- Ir2Te3 in Pbcn, No. 60: r²SCAN+rVV10 unit cell volume 444.6 Å³, number of formula units Z 4
- CuZnV3 in I4mm, No. 107: MS-B86bl cell volume (10 atoms) 130.7 Å³, volume per atom 13.07 Å³
- SnGaSb in P-3m1, No. 164: HSE06 unit-cell volume 188.0 Å³, number of atoms in the cell 6
- Al2BaPo4 in I422, No. 97: BEEF-vdW conventional cell volume 561.4 Å³, number of atoms in the cell 14, volume per atom 40.10 Å³
- NSe2 in Im-3: HSE06+D3(BJ) cell volume 788.3 Å³, number of formula units Z 12
- NiPtGeSi in P21/m, No. 11: PBE unit cell volume (Z = 2) 117.1 Å³, volume per atom 14.64 Å³
- CaSr2Te3 in P-3m1, No. 164: WC cell volume (Z = 1) 205.9 Å³, volume per atom 34.32 Å³
- PbK2Sb2 in Ibam, No. 72: HSE06 unit-cell volume (Z = 4) 846.2 Å³, volume per atom 42.31 Å³